Calculated properties

## Ba4AuSe3 in Pm-3m
r2SCAN+rVV10 results
ε″ (interband, 3 eV): 3.1
ε″ (interband, 5 eV): 4.5

## Hf3IrSi3 in C2/m
r²SCAN results
ε″ (interband, 3 eV): 16
ε″ (interband, 5 eV): 11

## Y2AgZn3Ga4 in P-4m2
r²SCAN results
ε″ (interband, 3 eV): 16
ε″ (interband, 5 eV): 7.6

## Y3Pd2Ag in Cmmm
r²SCAN results
ε″ (interband, 0.5 eV): 35
ε″ (interband, 0.75 eV): 13
ε″ (interband, 1 eV): 9.9
ε″ (interband, 1.25 eV): 8.4
ε″ (interband, 1.5 eV): 7.5
ε″ (interband, 2 eV): 8.5

## Ca2Pt2Au in C2/c
r²SCAN results
ε″ (interband, 3 eV): 11
ε″ (interband, 5 eV): 7.2

## Sn6AsTe3Se2 in C2/m
r2SCAN+rVV10 results
ε″ (interband, 0.5 eV): 15
ε″ (interband, 0.75 eV): 5.3
ε″ (interband, 1 eV): 10
ε″ (interband, 1.25 eV): 30
ε″ (interband, 1.5 eV): 56
ε″ (interband, 2 eV): 48

## MgZn11Ga in C2/m
r²SCAN results
ε″ (interband, 0.5 eV): 181
ε″ (interband, 0.75 eV): 135
ε″ (interband, 1 eV): 91
ε″ (interband, 1.25 eV): 66
ε″ (interband, 1.5 eV): 56
ε″ (interband, 2 eV): 29

## La5Au3Al17 in I4mm
r²SCAN results
ε″ (interband, 3 eV): 17
ε″ (interband, 5 eV): 7.2

## BaMgAu4Ga2 in R-3m
r²SCAN results
ε″ (interband, 3 eV): 8.9
ε″ (interband, 5 eV): 4.2

## LaY2Pd2AgIn3 in Amm2
r²SCAN results
ε″ (interband, 3 eV): 12
ε″ (interband, 5 eV): 6.3

## La4RhIn12 in Im-3m
r²SCAN results
ε″ (interband, 0.5 eV): 82
ε″ (interband, 0.75 eV): 56
ε″ (interband, 1 eV): 48
ε″ (interband, 1.25 eV): 32
ε″ (interband, 1.5 eV): 33
ε″ (interband, 2 eV): 25

## Mg4Pd5Sb4 in R3m
r²SCAN results
ε″ (interband, 3 eV): 13
ε″ (interband, 5 eV): 7.1

## ordered Na2ZnGe0.5Si0.5 in Amm2
r²SCAN results
ε″ (interband, 0.5 eV): 1.5
ε″ (interband, 0.75 eV): 1.9
ε″ (interband, 1 eV): 3.1
ε″ (interband, 1.25 eV): 3.5
ε″ (interband, 1.5 eV): 9.0
ε″ (interband, 2 eV): 16

## Ca2RhZn3 in P63/mmc
r²SCAN results
ε″ (interband, 0.5 eV): 66
ε″ (interband, 0.75 eV): 42
ε″ (interband, 1 eV): 40
ε″ (interband, 1.25 eV): 29
ε″ (interband, 1.5 eV): 20
ε″ (interband, 2 eV): 15

## Gd3NiSi2 in Pnma
r²SCAN results
ε″ (interband, 3 eV): 11
ε″ (interband, 5 eV): 7.9

## CaAgAuAl2 in Imm2
r²SCAN results
ε″ (interband, 0.5 eV): 65
ε″ (interband, 0.75 eV): 29
ε″ (interband, 1 eV): 18
ε″ (interband, 1.25 eV): 15
ε″ (interband, 1.5 eV): 16
ε″ (interband, 2 eV): 13